First-principles data

r²SCAN run on tetragonal Ir2 Si2 Y1 [I4/mmm] finished: net moment per formula unit = 0.00 μB